DFT results

[DFT (r2SCAN)] BaAu2SnGe [P4/nmm]: d_NN(Au–Ge) = 2.66 Å, d_NN(Au–Sn) = 2.78 Å, d_NN(Ba–Ge) = 3.55 Å
[r2SCAN+rVV10] KAc5Se8 [I-4]: d_NN(Ac–Se) = 3.12 Å, d_NN(K–Se) = 3.23 Å
[r2SCAN+rVV10] C10H8N2S2 [P21/c]: d_NN(C–H) = 1.08 Å, d_NN(C–N) = 1.30 Å, C–C nearest-neighbor distance = 1.39 Å, d_NN(C–S) = 1.73 Å
[r2SCAN+rVV10] Sr2ZnBiSb [P21/m]: d_NN(Zn–Sb) = 2.69 Å, d_NN(Zn–Bi) = 2.87 Å, d_NN(Sr–Zn) = 3.18 Å
[DFT (r2SCAN)] CoRu5Al6 [Immm]: d_NN(Ru–Al) = 2.53 Å, d_NN(Co–Al) = 2.56 Å
[r2SCAN+rVV10] SnGeI4 [P2/m]: d_NN(Ge–I) = 3.02 Å, d_NN(Sn–I) = 3.16 Å
[DFT (r2SCAN)] AgScSe2 [P-421m]: d_NN(Ag–Se) = 2.65 Å, d_NN(Sc–Se) = 2.71 Å
[DFT (r2SCAN)] LuMg2MnH8 [P-3m1]: d_NN(Mn–H) = 1.61 Å, d_NN(Mg–H) = 1.94 Å, d_NN(Lu–H) = 2.26 Å
[DFT (r2SCAN)] Li3IO4 [Pmn21]: d_NN(I–O) = 1.88 Å, d_NN(Li–O) = 1.93 Å
[DFT (r2SCAN)] Sc3Ni2Al4 [P-6]: d_NN(Ni–Al) = 2.45 Å, d_NN(Sc–Ni) = 2.63 Å, Al–Al nearest-neighbor distance = 2.71 Å
[DFT (r2SCAN)] Y5CuAl4 [P4/mmm]: d_NN(Y–Cu) = 3.03 Å, d_NN(Y–Al) = 3.11 Å
[DFT (r2SCAN)] KGdPdO3 [C2/m]: d_NN(Pd–O) = 1.97 Å, d_NN(Gd–O) = 2.27 Å, d_NN(K–O) = 2.62 Å
[DFT (r2SCAN)] Y3As2S [Immm]: d_NN(Y–As) = 2.86 Å, d_NN(Y–S) = 2.86 Å
[DFT (r2SCAN)] Ba4Sm4Zn3PtO15 [P63mc]: d_NN(Zn–O) = 1.92 Å, d_NN(Pt–O) = 2.01 Å, d_NN(Sm–O) = 2.30 Å, d_NN(Ba–O) = 2.73 Å
[DFT (r2SCAN)] Na4Hf2Ge3O12 [R-3c]: d_NN(Ge–O) = 1.74 Å, d_NN(Hf–O) = 2.02 Å, d_NN(Na–O) = 2.42 Å
[DFT (r2SCAN)] La2Ir4AlSi3 [P-4m2]: d_NN(Ir–Si) = 2.44 Å, d_NN(Ir–Al) = 2.50 Å, d_NN(La–Ir) = 3.17 Å
[DFT (r2SCAN)] Mg6GaSn2 [Immm]: d_NN(Mg–Ga) = 2.77 Å, d_NN(Mg–Sn) = 2.92 Å
[r2SCAN+rVV10] Na2LiHgCl5 [Cmc21]: d_NN(Li–Cl) = 2.29 Å, d_NN(Hg–Cl) = 2.57 Å, d_NN(Na–Cl) = 2.80 Å
[DFT (r2SCAN)] Sc5Fe2Cu [I4/mcm]: Fe–Fe nearest-neighbor distance = 2.23 Å, d_NN(Sc–Fe) = 2.72 Å, d_NN(Sc–Cu) = 2.88 Å
[r2SCAN+U] Bi2FeF8 [C2/m]: d_NN(Fe–F) = 1.99 Å, d_NN(Bi–F) = 2.15 Å
[DFT (r2SCAN)] AgBiOSe [Pca21]: d_NN(Bi–O) = 2.31 Å, d_NN(Ag–Se) = 2.63 Å
[r2SCAN+rVV10] SrAlBi [Pnma]: Al–Al nearest-neighbor distance = 2.72 Å, d_NN(Al–Bi) = 2.86 Å, d_NN(Sr–Bi) = 3.31 Å
[DFT (r2SCAN)] PaPt6In [P4/mmm]: d_NN(Pa–Pt) = 2.88 Å, Pt–Pt nearest-neighbor distance = 2.88 Å, d_NN(Pt–In) = 2.89 Å
[r2SCAN+rVV10] YAsTe [P4/nmm]: As–As nearest-neighbor distance = 2.87 Å, d_NN(Y–As) = 3.06 Å, d_NN(Y–Te) = 3.07 Å